DFT results

With r2SCAN+rVV10, we obtain for monoclinic NpPuBr₅ in P2₁/m a ΔE_hull of 4 meV atom⁻¹, an E_coh per atom of 4.19 eV per atom, a ρ of 6.77 g/cm^3 and an E_form (SOC) of -1.824 eV per atom.
Calculations on Ba2MnCrO6 in C2/m with r2SCAN+U yield a ΔE_hull of 53 meV atom⁻¹ and a ρ of 5.78 g/cm^3.
Calculations on tetragonal Mn₂ZrSe₄ in P4₁22 with DFT (r2SCAN) yield a ΔE_hull of 44 meV atom⁻¹, an E_coh per atom of 4.35 eV per atom and a ρ of 5.06 g/cm^3.
With DFT (r2SCAN), we obtain for rhombohedral LaLuO₃ in R-3c a ΔE_hull of 45 meV atom⁻¹, an E_coh per atom of 7.09 eV per atom and a ρ of 8.15 g/cm^3.
Calculations on C10H12CuN8S2 in P21/c with r2SCAN+rVV10 yield a ΔE_hull of 225 meV atom⁻¹, an E_coh per atom of 4.65 eV per atom and a ρ of 1.77 g/cm^3.
Calculations on rhombohedral Na₃Tl₄AgI₈ in R-3m with r2SCAN+rVV10 yield a ΔE_hull of 33 meV atom⁻¹, an E_coh per atom of 2.65 eV per atom, a ρ of 5.74 g/cm^3 and an E_form (SOC) of -0.873 eV per atom.
Calculations on cubic Cs₂InCrF₆ in Fm-3m with r2SCAN+U yield a ΔE_hull of 25 meV atom⁻¹ and a ρ of 4.79 g/cm^3.
With DFT (r2SCAN), we obtain for spinel Mg₂GeO₄ a ΔE_hull of 0.0 meV atom⁻¹, an E_coh per atom of 5.23 eV per atom and a ρ of 4.39 g/cm^3. Experimentally, it has a density of 4.38 g/cm³ (spinel).
Calculations on RaPbZrTiO6 in P4mm with DFT (r2SCAN) yield a ΔE_hull of 39 meV atom⁻¹, an E_coh per atom of 6.16 eV per atom, a ρ of 7.74 g/cm^3 and an E_form (SOC) of -2.961 eV per atom.
With DFT (r2SCAN), we obtain for orthorhombic Y(SeO₃)Br in Pnma a ΔE_hull of 0.0 meV atom⁻¹, an E_coh per atom of 4.87 eV per atom and a ρ of 4.21 g/cm^3.
With r2SCAN+rVV10, we obtain for tetragonal Ga₂BiP in I-42d a ΔE_hull of 57 meV atom⁻¹, an E_coh per atom of 3.24 eV per atom, a ρ of 6.30 g/cm^3 and an E_form (SOC) of -0.181 eV per atom.
Calculations on Pb2PtCl6 in P21/c with r2SCAN+rVV10 yield a ΔE_hull of 18 meV atom⁻¹, an E_coh per atom of 3.41 eV per atom, a ρ of 6.01 g/cm^3 and an E_form (SOC) of -1.087 eV per atom.